When the (010) surface of Ba2HfOS3 (Immm) (7.5 Å film) is calculated with MACE-MPA-0 (machine-learned potential), the specific surface energy is 0.61 J/m².
We ran r²SCAN+rVV10 on the (100) surface of HgCd2 (I4/mmm) and found that its specific surface energy is 0.70 J/m².
We ran r²SCAN on the (11-20) surface of KTlI2 (R-3m) (4.9 Å film) and found that its specific surface energy is 0.14 J/m².
When the (101) facet of Ti6CSb2 (No. 225) (slab thickness = 4.8 Å) is calculated with PET-OMat-S (machine-learned potential), the specific surface energy is 1.24 J/m².